compound & space group & functional & result \\
\hline
Sb2SSeTe & Pm & HSE06+D3 & unit cell volume 285.9 Å³; number of formula units Z 2; volume per atom 28.59 Å³ \\
CdGePAs & R3m, no. 160 & MACE-MPA-0 (machine-learned potential) & unit cell volume (hexagonal axes) 314.0 Å³; number of formula units Z 3 \\
Tc$_{4}$O$_{11}$F$_{6}$ & P-1, no. 2 & r2SCAN+rVV10 & unit cell volume (42 atoms) 561.1 Å³ \\
Ca$_{2}$FeGaO$_{5}$F & Cc, no. 9 & r2SCAN+U & unit cell volume 440.4 Å³; number of formula units Z 4; volume per atom 11.01 Å³ \\
Tl$_{4}$SnS$_{3}$ & P4/ncc, no. 130 & r2SCAN & unit cell volume (Z = 4) 913.9 Å³ \\
B2 AuMg & - & PET-OMat-S (machine-learned potential) & unit cell volume (Z = 1) 36.09 Å³ \\
TaRhCo$_{2}$ & P4/mmm, no. 123 & PET-OMat-S (machine-learned potential) & unit cell volume 51.96 Å³; number of formula units Z 1 \\
BaCaOSe & P6$_{3}$mc, no. 186 & BEEF-vdW & unit cell volume (Z = 2) 228.5 Å³ \\